According to r2SCAN, Zr4Tl2C2N (R-3m) has a unit cell volume (hexagonal axes, 27 atoms) of 443.9 Å³.
At the PBE level, PrPdSn (Pnma) shows a unit cell volume of 290.4 Å³, a number of formula units Z of 4 and a volume per atom of 24.20 Å³.
At the EAM (force field) level, PtTi (Pnma) (remark: doubtful: it relaxed to a cell whose proportions differ from the given one's by over 8%) shows a volume of the unit cell of 129.3 Å³ and a number of formula units Z of 4.
According to PBEsol, K5CuSb2 (R-3m) has a cell volume V (hexagonal axes, 24 atoms) of 836.7 Å³.
According to rev-vdW-DF2, Bi3SbTe6 (R3m) has a conventional cell volume (hexagonal axes, Z = 3) of 1027 Å³ and a volume per atom of 34.23 Å³.
At the PBEsol level, PbHg2Te3 (P-3m1) shows a cell volume V (Z = 1) of 173.7 Å³.
According to r2SCAN+rVV10, Sc4AsTe4 (C2/m) has a unit cell volume of 470.2 Å³ and a number of formula units Z of 2.
According to HSE06, ordered TaSb0.5As0.25P0.25 (P-3m1) has a volume of the unit cell (8 atoms) of 153.6 Å³.
At the HISS level, NaFe2IO6 (R3) shows a volume of the conventional unit cell (hexagonal axes) of 359.8 Å³, a number of atoms in the cell of 30 and a volume per atom of 11.99 Å³.
According to r2SCANh, Mg18Zn18TeSe17S18 (P3m1) has a volume of the unit cell of 1649 Å³ and a number of formula units Z of 1.
According to PBE, VO(SO4) (P4/n) has a conventional cell volume of 197.8 Å³ and a number of atoms in the cell of 14.
At the HSE06 level, Ba2BN2H (R-3m) shows a cell volume V (hexagonal axes) of 398.2 Å³ and a number of atoms in the cell of 18.